First-principles data

With DFT-r2SCAN, we obtain for Ba2GaN [Cmcm] a unit cell volume of 455.2 Å³ and a number of atoms in the cell of 16.

Calculations on ScPd6Pb2 [P-62m] with HISS yield a volume of the unit cell of 157.5 Å³, a number of atoms in the cell of 9 and a volume per atom of 17.50 Å³.

With DFT-HSE06, we obtain for CaZn2La [Fm-3m] a cell volume V (Z = 4) of 419.9 Å³ and a volume per atom of 26.24 Å³.

With SevenNet-0 (machine-learned potential), we obtain for indium [I4/mmm] (remark: doubtful: it relaxed to a cell whose proportions differ from the given one's by over 8%) a cell volume V of 55.32 Å³, a number of atoms in the cell of 2 and a volume per atom of 27.66 Å³.

Calculations on BaSrTiSnO6 [I-4] with DFT-PBE yield a unit cell volume (20 atoms) of 269.4 Å³.

With optB88-vdW, we obtain for AlSb [F-43m] a cell volume V of 244.8 Å³ and a number of atoms in the cell of 8.

With rev-vdW-DF2, we obtain for TaNbSe8ICl [P1] a cell volume V of 305.8 Å³, a number of formula units Z of 1 and a volume per atom of 25.48 Å³.

With DFT-PBEsol, we obtain for MgLu2Ga [Fm-3m] a unit cell volume of 349.8 Å³ and a number of atoms in the cell of 16.

With DFT-PBE, we obtain for CsHgBi [Cmcm] a conventional cell volume of 604.7 Å³ and a number of atoms in the cell of 12.

Calculations on Sr2AsCl [R-3m] with DFT (LDA) yield a volume of the unit cell (hexagonal axes, Z = 3) of 346.3 Å³.

With DFT-r2SCAN, we obtain for Sm3Pd8Sb4 [Fm-3m] a cell volume (Z = 8) of 2348 Å³ and a volume per atom of 19.57 Å³.

With N12, we obtain for AgCuGa2Te2S2 [C2] a unit cell volume of 378.2 Å³ and a number of atoms in the cell of 16.

With DFT-PBEsol, we obtain for K2NaSbO4 [I-4] a cell volume V (Z = 2) of 293.4 Å³ and a volume per atom of 18.34 Å³.

With DFT-PBEsol, we obtain for Pb3C2Ge [Imm2] a cell volume V (Z = 2) of 265.2 Å³.

With AM05, we obtain for Nb7Au [P4/mmm] a unit-cell volume of 140.6 Å³ and a number of atoms in the cell of 8.

With r2SCAN+D4, we obtain for Ti2Sb3Se2S2 [P-1] a unit cell volume of 913.3 Å³, a number of atoms in the cell of 36 and a volume per atom of 25.37 Å³.